{"compound": "Pt3CrY2Si4", "space_group": "P-4m2", "method": "SevenNet-l3i5 (machine-learned potential)", "C44 [GPa]": 38.98, "Poisson's ratio (Hill)": 0.383, "longitudinal sound speed in the polycrystalline material [km/s]": 4.643, "shear sound speed (polycrystalline) [km/s]": 2.020, "θ_D from the mean sound velocity [K]": 263.1}
{"compound": "Sn2In4Au3", "space_group": "I-4m2", "method": "GGA-PBEsol", "C44 [GPa]": 24.75, "Poisson's ratio (Hill)": 0.367, "longitudinal sound speed in the polycrystalline material [km/s]": 3.185, "shear sound speed (polycrystalline) [km/s]": 1.459, "θ_D from the mean sound velocity [K]": 170.2}
{"compound": "CuAg2Co2", "space_group": "I4mm", "method": "PET-OMat-S (machine-learned potential)", "C44 [GPa]": 56.32, "Poisson's ratio (Hill)": 0.363, "longitudinal sound speed in the polycrystalline material [km/s]": 4.194, "shear sound speed (polycrystalline) [km/s]": 1.945, "θ_D from the mean sound velocity [K]": 271.4}
{"compound": "PdRhLaSi2", "space_group": "I-4m2", "method": "SevenNet-l3i5 (machine-learned potential)", "C44 [GPa]": 43.53, "Poisson's ratio (Hill)": 0.360, "longitudinal sound speed in the polycrystalline material [km/s]": 4.864, "shear sound speed (polycrystalline) [km/s]": 2.277, "θ_D from the mean sound velocity [K]": 290.7}